Simulation summary

Q: What does r²SCAN give for B2 rubidium bromide?
A: The cell volume is 70.36 Å³ and the number of atoms in the cell is 2.

Q: What does r²SCAN give for Ta4NiAl (space group P4/mcc)?
A: The cell volume (12 atoms) is 196.2 Å³ and the volume per atom is 16.35 Å³.

Task: estimate the PET-OMAD-S (machine-learned potential) result for Zn₄SiGe₃N₈ (space group P1).
Answer: cell volume 186.2 Å³, number of atoms in the cell 16 and volume per atom 11.63 Å³

Q: What does r2SCAN+rVV10 give for strontium aluminum phosphide (Sr₃Al₂P₄) (space group C2/c)?
A: The cell volume is 888.1 Å³ and the number of formula units Z is 4.

Task: estimate the LDA result for rutile titanium dioxide (space group P4₂/mnm).
Answer: cell volume (Z = 2) 60.63 Å³ and volume per atom 10.11 Å³

Q: What does HSE06 give for Ba8Ca7La8Bi8ZnO48 (space group C2/m)?
A: The cell volume (160 atoms) is 2430 Å³.

Task: estimate the PET-OMat-S (machine-learned potential) result for HfIrCuIn (space group F-43m).
Answer: cell volume 271.7 Å³ and number of formula units Z 4

Q: What does PET-OMAD-S (machine-learned potential) give for YPbPSe (space group P4/mmm)?
A: The cell volume (4 atoms) is 100.0 Å³.

Task: estimate the PBEsol result for intermetallic FeRuPtAu₅ (space group Pmm2).
Answer: cell volume (Z = 1) 125.9 Å³

Task: estimate the r²SCAN result for intermetallic Pt₂Ni (space group P3̄m1).
Answer: cell volume (3 atoms) 42.48 Å³

Q: What does r²SCAN give for Ni₅SiSb (space group P4/mmm)?
A: The cell volume (7 atoms) is 86.45 Å³.

Q: What does r2SCAN+D3(BJ) give for strontium calcium iodide (SrCaI₄) (space group P2/m)?
A: The cell volume is 258.6 Å³ and the number of formula units Z is 1.

Q: What does LDA give for SrMg2Pt (space group Cmcm)?
A: The cell volume (Z = 4) is 372.2 Å³.

Q: What does r2SCAN+rVV10 give for Mo2PtNi (space group Pmmm)?
A: The cell volume is 56.30 Å³ and the number of formula units Z is 1.

Task: estimate the r²SCAN result for Sc6Pd4CuAg (space group I4/mmm).
Answer: cell volume 435.8 Å³ and number of atoms in the cell 24

Task: estimate the PBEsol result for Al₆BAs₇ (space group R3m).
Answer: cell volume (hexagonal axes) 909.3 Å³ and number of formula units Z 3